DFT results

We ran HSE06 on a chemically disordered alloy of Zn0.943Ge0.057Te (F-43m) and found that its calculated band gap Eg is 1.75 eV.

When orthorhombic Ga3AlP2As2 (Fmm2) (shear strain of +5.4% between the [010] and [001] directions) is calculated with LDA, the calculated band gap Eg is 0.79 eV.

When tetragonal Y-Ir-Cu-Ag compound Y4Ir2CuAg (P4/mmm) is calculated with HSE06, the calculated band gap Eg is 0.00 eV.

We ran HSE06 on monoclinic sodium promethium actinium selenide (Na3Pm2AcSe6) (C2/m) (remark: 4f levels left out) and found that its calculated band gap Eg is 2.71 eV.